{"compound": "L12 Ni3In", "system": "(111) surface plane, Ni3In-terminated, with Ni3In beneath", "method": "r²SCAN", "Ni magnetic moment (topmost sites, within atomic spheres) [Bohr magnetons]": 0.49}
{"compound": "Nb1 O4 V1", "space_group": "#12", "system": "(001) surface plane, terminated by 2 O, with V beneath", "method": "r²SCAN+U", "V magnetic moment (topmost sites, within atomic spheres) [Bohr magnetons]": 1.47}
{"compound": "Ag3F8", "space_group": "P21/c", "system": "(10-1) surface, ending in half a plane of Ag over AgF3", "method": "r²SCAN", "Ag magnetic moment (topmost sites, within atomic spheres) [Bohr magnetons]": 0.52}
{"compound": "Mn2In2O7", "space_group": "Fd-3m", "system": "(110) surface, ending in half a plane of MnIn over 2 O", "method": "r²SCAN+U", "Mn magnetic moment (topmost sites, within atomic spheres) [Bohr magnetons]": 2.37}